Compound	Space group	Functional	E_g(HSE06) − E_g(HSE06+SOC) [eV]
NaSr6BiPo6Te2	Fm-3m	HSE06 with spin-orbit coupling	0.77